Calculated properties

At the MACE-MPA-0+D3(BJ) (machine-learned potential) level, Cs2NaIrO6 (Fm-3m, No. 225) (remark: without LO-TO splitting) shows a top optical phonon of 730 cm⁻¹.

At the r²SCAN+rVV10 level, Bi2SbAs3 (Pmmn) shows an interband ε2 (3 eV) of 4.7 and an interband ε2 (5 eV) of 1.3.

According to r2SCAN, Ti5TaIn2 (I4/mmm) has a resistivity times mean free path along worst axis of 61.3 ×10⁻¹⁶ Ω m².

At the r²SCAN+rVV10 level, R-3 MgTiO3(01-12) on R-3m Ba3P2O8(0001) shows a work of separation of 0.714 J/m², a shortest distance across of 1.99 Å and an interface dipole of 2.73 eV.

According to r²SCAN + spin-orbit coupling, wurtz-stannite AgCd2GaSe4 (Pmn21, No. 31) (remark: The undoped crystal's own electrons and holes change the coefficient by 10 μV/K or more up to 10¹⁸ per cm³ at 900 K, and the second set's often at heavier doping and lower temperature too. Those values hang on the gap, and on giving electrons and holes the same relaxation time. r2SCAN usually makes a gap too narrow. HSE06 gives these bands a gap of 1.46 eV) has a undoped Seebeck coefficient (600 K) of -661 μV/K and a undoped Seebeck coefficient (900 K) of -458 μV/K.

According to r2SCAN, LaIrPtGe2 (P4/nmm) has a colour CIELAB (L*) of 73, a colour CIELAB (a*) of -2, a colour CIELAB (b*) of 0.00 and a colour CIELAB (C*) of 2.

According to r2SCAN, La8Ag2In (C2/m, No. 12) has an energy of formation of -0.21 eV per atom.

At the r2SCAN level, V3IrPt2 (Imma, No. 74) shows a net moment of 0.02 μB per atom.

According to r2SCAN, La2YZnS5 (Cmc21, No. 36) has a resistivity times mean free path along worst axis of 244 ×10⁻¹⁶ Ω m².

At the r²SCAN+rVV10 level, tetragonal MgGeP2(101) covered by tetragonal AgAlS2(101), coincidence cell 2 shows a shortest distance across of 2.39 Å.

At the r2SCAN level, α-BaCaAlF7 shows an electron Frohlich coupling of 4.60, an electron polaron binding of 213 meV, an electron polaron mass of 1.7 m_e, a hole Frohlich coupling of 32.4 and a mean longitudinal polar phonon of 43 meV.

At the r²SCAN+rVV10 level, C18H10F2N2O4 (P-1, No. 2) (at 1 GPa) shows a density of states within about 0.4 eV of the Fermi level of 0.079 states/eV per atom.